AlAuCa (space group Pnma) by r²SCAN+rVV10 -> total magnetic moment 0.00 μB/formula unit
Pd9V2Hf (space group I4/mmm) by r2SCAN meta-GGA -> total magnetic moment 0.00 μB/formula unit